DFT results

With r2SCAN+U, we obtain for CoGaF₅ (C2/c, monoclinic) a F 2p PDOS per atom integrated over occupied states of 5.6 and a mean energy of the filled fluorine 2p states measured from the valence band edge of -3.69 eV. With r2SCAN, we obtain for NaLi6TaO6 (R-3m) a Ta 5d PDOS per atom integrated over occupied states of 2.4, a mean energy of the filled tantalum 5d states measured from the valence band edge of -3.32 eV, an O 2p PDOS per atom integrated over occupied states of 5.2 and a mean energy of the filled oxygen 2p states measured from the valence band edge of -1.77 eV.